Simulation summary

Q: What does r2SCAN with HSE06 band edges give for a-ZrO2 covered by AgTi (remark: a learned potential made the glass; doubtful)?
A: The φ_Bp is 4.083 eV.